First-principles data

Q: What does DFT-r2SCAN give for Ta2FeRh (P4/mmm)?
A: The mean sphere-integrated spin moment per Fe atom is 1.81 μB.

Task: estimate the DFT-r2SCAN result for Li2BiSbSe4 (P2/m).
Answer: calculated density 5.768 g/cc, mean NN distance 2.844 Å, cell length a 6.998 Å, unit-cell edge length b 4.082 Å, unit cell dimension c 7.068 Å and angle β between the conventional lattice vectors a and c 109.6 deg

Task: estimate the rev-vdW-DF2 result for CaSb2S4 (R-3m).
Answer: bulk modulus K 38 GPa

Task: estimate the DFT-r2SCAN result for Hf2AsPS2 (Imm2).
Answer: As quadrupolar coupling constant C_Q (absolute value) 143 MHz, highest As NQR frequency 75.6 MHz, electric field gradient (EFG) V_zz at phosphorus nuclei 8.72 ×10²¹ V/m², asymmetry parameter η of the P EFG tensor 0.34, electric field gradient (EFG) V_zz at sulfur nuclei -1.84 ×10²¹ V/m² and asymmetry parameter η of the S EFG tensor 0.52

Q: What does DFT-r2SCAN give for RhIrPt (I4mm)?
A: The average imaginary part of the interband relative permittivity (800–2500 nm) is 85.

Q: What does r2SCAN+U give for MnNpO4 (Cmmm)?
A: The position of the reflectivity dip is 410 nm and the reflectance R(λ_dip) is 18 %.

Task: estimate the HSE06+SOC result for Ag2InGaTe4 (I-4).
Answer: σ/τ at zero doping and T = 600 K 0.00031 ×10¹⁸ per Ω m s and σ/τ at zero doping and T = 900 K 0.012 ×10¹⁸ per Ω m s

Task: estimate the r2SCAN+SOC result for electrons in LaBO3 (Pnma) (remark: The electrons are so heavy that they may hop rather than move in bands, which the calculation assumes).
Answer: thermopower at 300 K for a doping level of 1e+18 cm⁻³ -808 μV K⁻¹, thermopower at 300 K for a doping level of 1e+19 cm⁻³ -610 μV K⁻¹, thermopower at 300 K for a doping level of 1e+20 cm⁻³ -412 μV K⁻¹ and thermopower at 300 K for a doping level of 1e+21 cm⁻³ -212 μV K⁻¹

Q: What does r2SCAN+rVV10 give for PaS2I (Pmmn)?
A: The maximum phonon wavenumber is 337 cm⁻¹, the highest zone-centre LO frequency is 337 cm⁻¹, the mean vibrational frequency is 167 cm⁻¹, the Debye temperature θ_D from the average phonon frequency is 321 K, the largest phonon band gap is 23 cm⁻¹ and the zero-point energy is 31.1 meV/atom.

Task: estimate the r2SCAN+U+rVV10 result for Rb3Mn2Cl8 (C2/m).
Answer: Rb 4p PDOS per atom integrated over occupied states 6.0, Rb 4p-band center vs. E_F (occupied states) -9.28 eV, Mn 3d PDOS per atom integrated over occupied states 5.1, Mn 3d-band center vs. E_F (occupied states) -2.94 eV, Cl 3p PDOS per atom integrated over occupied states 5.6 and Cl 3p-band center vs. E_F (occupied states) -2.01 eV

Q: What does r2SCAN+U give for LiGaV4O8 (I-4)?
A: The calculated min. direct gap is 1.44 eV.

Task: estimate the r2SCAN+rVV10 result for C17H11CoN3O4 (Pc).
Answer: electric field gradient (EFG) V_zz at cobalt nuclei -12.7 ×10²¹ V/m², asymmetry parameter η of the Co EFG tensor 0.80, Co quadrupolar coupling constant C_Q (absolute value) 129 MHz and highest Co NQR frequency 25.7 MHz